DFT results

monoclinic NiFeNbO$_4$F$_2$ (space group Pm) was studied in r²SCAN+U, where its 3d-projected electron count per Ni site in the occupied bands equals 8.1, its nickel 3d band centre (filled states only, valence band top at zero) equals -2.37 eV, its 3d-projected electron count per Fe site in the occupied bands equals 5.6, its iron 3d band centre (filled states only, valence band top at zero) equals -5.77 eV, its 4d-projected electron count per Nb site in the occupied bands equals 2.5 and its niobium 4d band centre (filled states only, valence band top at zero) equals -4.03 eV.
orthorhombic Rh$_3$AsP (space group I2$_1$2$_1$2$_1$) ((100) plane strained biaxially by +0.8%) was studied in PET-OMat-S (machine-learned potential), where its softest optical mode frequency at q = 0 (negative if unstable) equals -53.06 cm^-1.
Within r2SCAN, Mg5Cu6Zn (space group Immm) is found to have an ω$_p$ of 7.17 eV, a root-mean-square Fermi velocity of 10.5 ×10⁵ m/s, a ρ$_{0λ}$ product of 10.5 ×10⁻¹⁶ Ω m², a minimum unscreened plasma frequency of 6.46 eV, a highest plasma frequency ω$_p$ in any direction of 7.51 eV and a product of resistivity and electron mean free path along the most favourable axis of 9.58 ×10⁻¹⁶ Ω m².
monoclinic C$_6$H$_{11}$Cl$_3$O$_2$ (space group P2$_1$/c) was studied in HSE06+D3, where its computed E$_g$^dir equals 7.454 eV.
Within r2SCAN, orthorhombic Sr$_2$PbGeO$_4$ (space group Pmm2) is found to have a ΔH$_f$ of -2.1 eV per atom.
orthorhombic LaYO$_3$(100)/rhombohedral Ga$_7$Te$_{10}$(01$\bar{1}$2) was studied in r²SCAN+rVV10, where its work of separation W$_{sep}$ equals 0.79 J/m², its minimum interfacial distance equals 1.83 Å and its interface dipole barrier equals -0.62 eV.
Within HSE06, monoclinic Li$_2$PuCl$_8$ (space group C2/m) is found to have a computed energy gap of 2.6 eV.
Within r2SCAN, tetragonal La$_2$Pd$_4$GaSb$_3$ (space group P$\bar{4}$m2) is found to have an ω$_p$ of 4.22 eV, a root-mean-square Fermi velocity of 5.92 ×10⁵ m/s, a ρ$_{0λ}$ product of 17.3 ×10⁻¹⁶ Ω m², a minimum unscreened plasma frequency of 3.37 eV, a highest plasma frequency ω$_p$ in any direction of 4.59 eV and a product of resistivity and electron mean free path along the most favourable axis of 14.6 ×10⁻¹⁶ Ω m².
face-centered cubic Xe was studied in HSE06+D3, where its computed E$_g$^dir equals 7.383 eV and its m$_h$* (harmonic average over directions) equals 1.997 m0. In experiments on Xe (Fm-3m), the band gap is 9.3 eV (solid, 55 K).
Within mBEEF, orthorhombic PbTi$_2$O$_5$ (space group Pmmn) is found to have a m$_h$* (harmonic average over directions) of 1.846 m0.
monoclinic Sr$_2$Pt$_2$Ga (space group C2/c) was studied in r2SCAN, where its EFG V$_{zz}$ (Sr) equals 7.70 ×10²¹ V/m², its strontium electric field gradient (EFG) asymmetry parameter equals 0.90, its magnitude of e²qQ/h at the Sr site equals 56.8 MHz, its Sr NQR frequency ν$_{NQR}$ (highest line) equals 8.81 MHz, its EFG V$_{zz}$ (Ga) equals -4.11 ×10²¹ V/m² and its gallium electric field gradient (EFG) asymmetry parameter equals 0.26.
AuAsO4 (space group C2/c) was studied in r2SCAN, where its energy above the convex hull equals 0.0 meV per atom, its cohesive energy of the solid equals 3.75 eV per atom, its crystallographic density D$_x$ equals 6.06 g/cm3 and its SOC-corrected formation energy equals -0.825 eV per atom.
Conduction electrons in orthorhombic Hg$_2$TeO$_3$ (space group Pma2) was studied in r²SCAN+SOC, where its maximum power factor per unit relaxation time (PF/τ) at 300 K equals 10 ×10¹⁰ W/(m K² s), its maximum power factor per unit relaxation time (PF/τ) at 600 K equals 30 ×10¹⁰ W/(m K² s) and its maximum power factor per unit relaxation time (PF/τ) at 900 K equals 50 ×10¹⁰ W/(m K² s).
B3 BeS (temperature: 300, carriers: holes, doping: 19) was studied in AMSET in r²SCAN with spin-orbit coupling, where its p-type Seebeck coefficient S (10¹⁹ cm⁻³, 300 K, AMSET) equals 357 μV/K.
Within r2SCAN, cubic Mg$_4$B$_6$O$_{12}$Se (space group I$\bar{4}$3m) is found to have a highest longitudinal-optic (LO) polar mode frequency of 1145 cm^-1.
Hf2Bi (space group C2/m) (no spin) was studied in r²SCAN+rVV10, where its crystallographic density D$_x$ equals 13.71 g/cm3, its cohesive energy of the solid equals 5.48 eV per atom and its DOS(E$_F$) equals 0.637 per eV per atom.
tetragonal TiBe$_{12}$ was studied in LAK, where its ΔH$_f$ equals -0.1 eV per atom.
Within r2SCAN, rhombohedral Y$_6$WO$_{12}$ (space group R$\bar{3}$) is found to have an n-type DOS effective mass of 13 m0, an electron effective density of states (Nc) at 300 K of 1.2e+21 cm^-3, a CB1–CB2 separation of 0.05 eV, an effective mass (holes) of 3.8 m0, a density of states effective mass of holes of 12 m0 and an effective density of states for holes at T = 300 K of 1e+21 cm^-3.
Within r2SCAN, tetragonal Y$_2$ScAlC (space group P4/mmm) is found to have a 2p-projected electron count per C site in the occupied bands of 3.4 and a normalized first moment of the occupied C 2p projected density of states about E$_F$ of -2.04 eV.
Within r²SCAN with HSE06 band edges, Ca on Dy's site in DyPS4 (space group I41/acd) (site 8a at 0 0.25 0.38, in the growth that favours it most) (remark: further charges may be stable) is found to have a midgap formation energy of -0.13 eV.
Within r2SCAN, the (100) surface of CaIr2GaSi (space group P4/nmm) is found to have a work function φ of 4.1 eV.
orthorhombic Hf$_2$Au$_8$Al (space group Immm) was studied in r2SCAN, where its 5d-projected electron count per Hf site in the occupied bands equals 3.1, its normalized first moment of the occupied Hf 5d projected density of states about E$_F$ equals -3.49 eV, its 5d-projected electron count per Au site in the occupied bands equals 9.6, its normalized first moment of the occupied Au 5d projected density of states about E$_F$ equals -5.34 eV, its 3p-projected electron count per Al site in the occupied bands equals 2.6 and its normalized first moment of the occupied Al 3p projected density of states about E$_F$ equals -4.52 eV.
Within r²SCAN+rVV10, amorphous Si22Zr18Zn6Te54 oxide (remark: a learned potential made the glass) is found to have a mass density ρ$_m$ of 4.72 g/cm3.
Within r2SCAN, cubic Ti$_6$PdSb (111) (space group Pm$\bar{3}$) (outermost layer 3 Ti, subsurface Pd) is found to have a work function φ of 3.4 eV.
Within HSE06, trigonal K$_3$CeSb$_2$O$_6$ (space group P$\bar{3}$m1) is found to have a computed E$_g$^dir of 2.30 eV.
orthorhombic HfGa$_2$ (space group Imma) was studied in r2SCAN, where its unscreened free-carrier plasma energy ħω_p equals 3.14 eV, its lowest unscreened intraband plasma energy over electric-field directions equals 2.93 eV, its lowest-energy plasmon equals 15.51 eV, its percentage of solar radiation absorbed by an opaque slab equals 43 %, its luminous transmittance of a 10 nm thick film equals 18 % and its hyperbolic bandwidth equals 0.00 eV.
The (100) surface of NbSn2 (space group I4/mcm) (10.3 Å film) was studied in PBEsol, where its surface energy γ equals 1.7 J/m².
Within r²SCAN+rVV10, rhombohedral As$_8$Se$_3$ (space group R$\bar{3}$m) is found to have a real part of the dielectric constant at a wavelength of 633 nm of 22 and an ε$_2$ at 633 nm of 30.
tetragonal NaAlO$_2$ (space group I$\bar{4}$2d) was studied in r2SCAN (remark: without LO-TO splitting), where its highest Γ-point phonon frequency equals 812 cm^-1.
hexagonal MoO$_3$ (space group P6$_3$) was studied in HSE06, where its computed energy gap equals 3.6 eV. Measurements on MoO3 (Pnma) find an optical gap of 3.0 eV (optical absorption).
Within r2SCAN, orthorhombic AlTi$_2$V$_2$S$_8$ (space group Imm2) is found to have an energy separation to the next valence band of the same spin of 0.24 eV.
Within r2SCAN, trigonal CaSc$_3$Cu$_8$ (space group P3m1) is found to have a hyperbolic bandwidth of 0.00 eV and an absorptive part ε$_2$ of the interband dielectric function averaged from 800 to 2500 nm of 43.